DFT results

| Compound | Symmetry | Theory | Result |
|---|---|---|---|
| RhSeI | P3m1 | rev-vdW-DF2 | cell volume (Z = 1) 72.00 Å³ |
| ThSb | Fm-3m | r²SCAN+rVV10 | cell volume 256.1 Å³; number of atoms in the cell 8 |
| Na$_{11}$AgBiNb$_3$O$_{16}$ | Cm | r²SCANh | cell volume 790.4 Å³; number of atoms in the cell 64 |
| LaMo5 | P4/mmm | optB88-vdW | cell volume (6 atoms) 109.7 Å³ |
| clinopyroxene CaFeGe$_2$O$_6$ | - | r²SCAN+U | cell volume 486.8 Å³; number of atoms in the cell 40; volume per atom 12.17 Å³ |
| Ta$_2$TiWSi$_4$ | Pmm2 | HISS | cell volume 120.3 Å³; number of formula units Z 1 |
| Hf$_2$ZrSb | Cmcm | r2SCAN | cell volume (16 atoms) 360.2 Å³ |
| La$_2$NiSnO$_6$ | P4/mmm | MACE-MPA-0 (machine-learned potential) | cell volume (Z = 1) 129.9 Å³ |
| NaAlSe2 | I4/mcm | r²SCAN+rVV10 | cell volume 360.5 Å³; number of formula units Z 4 |
| In2Ga3P5 | C2 | PBEsol | cell volume 441.0 Å³; number of formula units Z 2; volume per atom 22.05 Å³ |
| In$_2$PAs | P$\bar{4}$m2 | PBEsol | cell volume 106.9 Å³; number of formula units Z 1 |
| K$_3$Co$_{12}$Sn$_2$As$_{34}$ | C2/m | r2SCAN | cell volume 1741 Å³; number of atoms in the cell 102 |
| BaCaAg17 | R3m | r2SCAN | cell volume (hexagonal axes) 1144 Å³; number of atoms in the cell 57 |
| Heusler MnCo2Si | Fm-3m | PBEsol | cell volume 171.9 Å³; number of formula units Z 4 |
| SmPdP | P6$_3$/mmc | r2SCAN | cell volume (Z = 2) 117.7 Å³; volume per atom 19.61 Å³ |
| Nd$_4$InSbS$_9$ | P4$_3$2$_1$2 | r²SCAN+D3 | cell volume (Z = 8) 2864 Å³ |